| Compound | Space group | Theory | Result |
|---|---|---|---|
| cubic CaPdHg$_{2}$ | Fm$\bar{3}$m | r2SCAN | volume of the conventional unit cell (Z = 4) 340.0 Å³; volume per atom 21.25 Å³ |
| rhombohedral LiCa$_{3}$OsO$_{6}$ | R$\bar{3}$c | HSE06+D3 | volume of the conventional unit cell (hexagonal axes, Z = 6) 768.2 Å³ |
| monoclinic CaMo$_{3}$O$_{6}$ | Cm | r2SCAN | volume of the conventional unit cell 255.6 Å³; number of formula units Z 2; volume per atom 12.78 Å³ |
| wurtzite cadmium telluride | - | r2SCAN+rVV10 | volume of the conventional unit cell 138.6 Å³; number of atoms in the cell 4 |
| zinc-blende ZnSe | F-43m | Stillinger-Weber (force field) | volume of the conventional unit cell (Z = 4) 182.2 Å³ |
| monoclinic Sr$_{2}$FeAl$_{3}$O$_{8}$ | P2$_{1}$ | PBE+U | volume of the conventional unit cell (28 atoms) 408.2 Å³ |
| tetragonal ThMnRhP$_{2}$ | P4$_{2}$/mmc | r2SCAN | volume of the conventional unit cell 170.9 Å³; number of formula units Z 2 |
| tetragonal Ce$_{2}$WC$_{2}$ | P4$_{2}$/mnm | r2SCAN | volume of the conventional unit cell (Z = 4) 335.8 Å³; volume per atom 16.79 Å³ |